Computed values

CuIn5Se8 in P-42m, No. 111 was studied in r²SCAN+rVV10, where its pressure derivative of the band gap equals 36.8 meV/GPa, its computed dE_g/d ln V equals -1.36 eV, its computed V(∂Eg^dir/∂V) equals -1.36 eV and its bulk modulus equals 36.9 GPa.

Within r²SCAN+rVV10, Rh5As2 in P4/mmm, No. 123 is found to have a net magnetization of 0.0 Bohr magnetons per atom.

Ba2Cu2AsSbF2 in P4mm, No. 99 was studied in vdW-DF-cx (remark: doubtful: it includes the strain energy of another functional's geometry), where its enthalpy of formation equals -1.8 eV atom⁻¹.

Within hybrid DFT (HSE06), CsYAs2S7 in C2, No. 5 is found to have a computed electronic band gap of 2.6 eV.

Within r²SCAN+rVV10, Rb5PtO2Se in P4/mmm is found to have a mean Bader charge on rubidium atoms of 0.79 e, a mean Bader charge on platinum atoms of -0.05 e, a mean Bader charge on oxygen atoms of -1.18 e and a mean Bader charge on selenium atoms of -1.52 e.

Within DFT (r2SCAN), ordered Hf0.5Zr0.5O2 in Cmmm, No. 65 is found to have an average linear TEC at T = 1300 K of 4.7 ppm/°C.

DyMoO4Cl in C2/m, No. 12 (at 300 K) was studied in DFT (r2SCAN), where its phonon thermal conductivity in the a direction inside one 100 nm grain equals 1.6 W/(m K), its κL ∥ b (within one 100 nm grain) equals 1.5 W/(m K) and its phonon thermal conductivity in the c direction inside one 100 nm grain equals 1.9 W/(m K).

Within DFT (r2SCAN), V11Ga in Immm, No. 71 (remark: metallic, and in good metals electrons carry most of the heat) is found to have a ratio of bulk modulus to shear modulus of 3.30, a longitudinal speed of sound of 5.63 km s⁻¹, a transverse elastic wave velocity vt of 2.61 km s⁻¹, a vm of 2.94 km s⁻¹, a ΘD of 367 K and a minimal lattice thermal conductivity (k_min) of 1.1 W/(m K).

BaCaN in P3m1 was studied in r²SCAN+rVV10, where its ħω_p equals 2.54 eV, its Fermi-surface rms average of vF equals 4.67 ×10⁵ m/s, its resistivity–mean free path product (ρλ) equals 36.2 ×10⁻¹⁶ Ω m², its ħω_p,min equals 0.99 eV, its ħω_p (max) equals 3.03 eV and its resistivity × MFP along the best axis equals 25.5 ×10⁻¹⁶ Ω m².

The point defect H_i in KGaH4 in Pnma, No. 62 (in equilibrium with the phases into which the crystal would decompose) was studied in r²SCAN with HSE06 band edges, where its defect formation energy ΔHD,q (q = +1, EF = EV) equals -2.37 eV, its defect formation energy ΔHD,q (q = 0, EF = EV) equals 1.15 eV and its defect formation energy ΔHD,q (q = -1, EF = EV) equals 5.68 eV.

Within DFT (r2SCAN), the (010) surface of Ca2TiO4 in Pnma (ending in half a plane of Ca over O) is found to have a surface energy per unit area of 1.1 J m-2.

Ca3Ag3In8 in Immm was studied in DFT (r2SCAN), where its shear elastic modulus equals 30 GPa and its Young's modulus E equals 77 GPa.

BaAu11Zn in C2/m, No. 12 was studied in DFT (r2SCAN), where its Zn quadrupolar coupling constant CQ (absolute value) equals 20.7 MHz and its max. NQR freq. (Zn) equals 6.05 MHz.

Ge(SeO3)2 in Pa-3, No. 205 was studied in DFT (r2SCAN), where its average linear thermal expansion coefficient at 300 K equals 8.2 ppm/°C, its mean CLTE, 300 K to 1000 K equals 10.1 ppm/°C, its direction-averaged linear thermal expansivity at 300 K from a full quasi-harmonic calculation equals 8.4 ppm/°C, its Grüneisen parameter γ at 300 K equals 0.67, its thermal pressure coefficient at 300 K equals 1.5 MPa/K and its zero-point volume expansion equals 0.90 % of volume.

Within DFT (PBEsol), Co6BGa2 in P-62m, No. 189 (spins alternating (0001) planes) is found to have a net magnetization of 0.0 Bohr magnetons per atom.

Within SevenNet-l3i5 (machine-learned potential), AgTlGeF6 in P312, No. 149 is found to have a V/N of 19 Å^3/atom.

Within DFT (r2SCAN), Mg3Si6P8 in P4332 is found to have an energy separation between the two highest valence bands of 0.00 eV.

chalcopyrite ZnGeAs2 was studied in DFT (r2SCAN), where its Zn rms vibrational amplitude per axis at 0 K equals 4.7 pm, its Zn rms vibrational amplitude per axis at 300 K equals 10.6 pm, its Ge rms vibrational amplitude per axis at 0 K equals 4.1 pm, its Ge rms vibrational amplitude per axis at 300 K equals 8.7 pm, its As rms vibrational amplitude per axis at 0 K equals 4.1 pm and its As rms vibrational amplitude per axis at 300 K equals 8.8 pm.

Within SOGGA, the point defect V_Ti (q = 0) in Ti2Cu3Al in P6_3/mmc, No. 194 (36-atom cell, from the pure elements) (remark: doubtful: it includes the strain energy of another functional's geometry) is found to have an E_f of 2.7 eV.

Within DFT (r2SCAN), Ta in dilute solid solution in FePd2 in I4/mmm, No. 139 (remark: it replaces Fe; with a chemical potential of -0.19 eV for the replaced atom) is found to have a solution energy relative to the elemental solute of -0.90 eV.

GaTiTaO6 in P42nm was studied in r²SCAN shifted to the HSE06 gap, where its no(589 nm) equals 2.24 and its real part of the refractive index for E ∥ c at 589 nm equals 2.37.

A neutral Te vacancy in ZnMoTeO6 in P21212 (Te-rich) was studied in r²SCAN+rVV10, where its E_f equals 6.2 eV.

Within DFT (r2SCAN), TaZnGa2 in P4/mmm is found to have an enthalpy of formation of -0.1 eV atom⁻¹.

Sr8Hf7GeN16 in C2/m, No. 12 (no spin) was studied in r²SCANh, where its enthalpy of formation equals -1.4 eV atom⁻¹.